1. Ag2Cr3TaS8 (silver chromium tantalum sulfide) [Pmna]: r²SCAN shifted to the HSE06 gap refractive index at long wavelengths 3.28, electronic permittivity 10.8, refractive index at 589 nm 3.43, birefringence at long wavelengths 0.069, birefringence at 589 nm 0.085, onset of direct absorption at 1 per μm 1.08 eV
2. K2BaCaCl6 (potassium barium calcium chloride) [P21/c]: r²SCAN+rVV10 shifted to the HSE06 gap refractive index at long wavelengths 1.62, electronic permittivity 2.62, refractive index at 589 nm 1.64, birefringence at long wavelengths 0.007, birefringence at 589 nm 0.007, Abbe number 46
3. C11H9NO2 [P-1]: r²SCAN+rVV10 shifted to the HSE06 gap refractive index at long wavelengths 2.03, electronic permittivity 4.10, refractive index at 589 nm 2.38, birefringence at long wavelengths 1.050, birefringence at 589 nm 1.769, onset of direct absorption at 1 per μm 2.58 eV
4. BaSb2O4 [C2/m]: r²SCAN+rVV10 shifted to the HSE06 gap refractive index at long wavelengths 1.95, electronic permittivity 3.79, refractive index at 589 nm 2.01, birefringence at long wavelengths 0.097, birefringence at 589 nm 0.113, Abbe number 22
5. NaLi5F6 [C2/m]: r²SCAN shifted to the HSE06 gap refractive index at long wavelengths 1.37, electronic permittivity 1.88, refractive index at 589 nm 1.38, birefringence at long wavelengths 0.001, birefringence at 589 nm 0.001, Abbe number 130
6. MgNi4CoO8 (magnesium nickel cobalt oxide) [P-1]: r²SCAN+U shifted to the HSE06 gap refractive index at long wavelengths 2.41, electronic permittivity 5.81, refractive index at 589 nm 2.65, birefringence at long wavelengths 0.280, birefringence at 589 nm 0.382, onset of direct absorption at 1 per μm 2.57 eV
7. Ca4Ru2O9 (calcium ruthenium oxide) [P21/c]: r²SCAN shifted to the HSE06 gap refractive index at long wavelengths 2.36, electronic permittivity 5.58, refractive index at 589 nm 2.57, birefringence at long wavelengths 0.039, birefringence at 589 nm 0.058, onset of direct absorption at 1 per μm 2.72 eV
8. NiNb2O6 (nickel niobium oxide) [P321]: r²SCAN+U shifted to the HSE06 gap refractive index at long wavelengths 2.34, electronic permittivity 5.48, refractive index at 589 nm 2.43, birefringence at long wavelengths 0.135, birefringence at 589 nm 0.164, Abbe number 20